{"compound": "PdPt6Sn", "space_group": "P4/mmm", "method": "DFT (r2SCAN)", "free-carrier plasma energy without interband screening [eV]": 5.18, "lowest unscreened intraband plasma energy over electric-field directions [eV]": 5.09, "energy of the lowest plasmon mode [eV]": 23.74, "plasmonic FOM (−Re ε/Im ε) at 633 nm": 0.34, "αs (opaque sample) [%]": 31, "luminous transmittance T_lum for a 10 nm thin film [%]": 19}
{"compound": "monoclinic NbAlO₄", "system": "missing O atom (v(O)), Wyckoff position 4i (0.14, 0, 0.03)", "method": "r²SCAN with HSE06 band edges", "emission linewidth at 300 K for hole capture by the +1 charge state [eV]": 0.77}
{"compound": "SnPb₅S₄Se₂", "space_group": "P-3m1", "method": "HISS", "theoretical Eg [eV]": 0.70}
{"compound": "Cu₂Ni₅Nb", "space_group": "I4/mmm", "method": "isotropic Eliashberg theory in PBEsol", "Tc (isotropic Migdal–Eliashberg) [K]": 0.0}
{"compound": "Sc₂SeS₂", "space_group": "Immm", "system": "substitutional Cl impurity at the S site (Cl(S))", "method": "hybrid DFT (HSE06)", "charge-state transition level (0/+) referenced to the VBM [eV]": 2.11, "charge-state transition level (0/+) under the CBM [eV]": 0.02}
{"compound": "TiRbSe₂S", "space_group": "P-1", "method": "r²SCAN+rVV10", "shortest Ti–S bond length [Å]": 2.32, "shortest Ti–Se bond length [Å]": 2.39, "Se–Se nearest-neighbor distance [Å]": 2.42, "shortest Rb–S bond length [Å]": 3.40}
{"compound": "Ba2HgF6", "space_group": "Immm", "method": "DFT (r2SCAN)", "E above hull [meV atom⁻¹]": 42, "cohesive energy [eV per atom]": 4.38, "crystallographic density Dx [g/cc]": 6.10, "formation energy E_f calculated with spin–orbit coupling (SOC) [eV per atom]": -3.285}
{"compound": "GeAs2", "space_group": "Pbam", "system": "electrons", "method": "HSE06 + SOC", "Seebeck coefficient at 900 K and a carrier concentration of 1e+18 cm⁻³ [uV/K]": -630, "Seebeck coefficient at 900 K and a carrier concentration of 1e+19 cm⁻³ [uV/K]": -435, "Seebeck coefficient at 900 K and a carrier concentration of 1e+20 cm⁻³ [uV/K]": -254, "Seebeck coefficient at 900 K and a carrier concentration of 1e+21 cm⁻³ [uV/K]": -115}